First-principles data

Rb2BiPuSe4 [P2/m] / r2SCAN+rVV10 / magnetic moment: 0.00 μB per atom
Y2BaTe4 [#62], Ba_i / hybrid DFT (HSE06) (remark: further charges may be stable) / transition level above valence band (+2/+1): 1.30 eV / transition level below conduction band (+2/+1): 0.11 eV / transition level above valence band (+1/0): 1.38 eV / transition level below conduction band (+1/0): 0.03 eV
tetragonal CuBa2Tl2O6 / r2SCAN+U / field gradient Vzz (Tl): -73.9 ×10²¹ V/m² / field gradient's asymmetry (Tl): 0.00 / field gradient Vzz (Ba): -1.32 ×10²¹ V/m² / field gradient's asymmetry (Ba): 0.00 / quadrupole coupling size (Ba): 7.55 MHz / highest NQR line (Ba): 3.77 MHz
Fe3CaSi2 [#194] / DFT (r2SCAN) / states at the Fermi level per eV per atom of its element (Ca 3d): 0.29 / states at the Fermi level per eV per atom of its element (Fe 3d): 0.59 / states at the Fermi level per eV per atom of its element (Si 3p): 0.22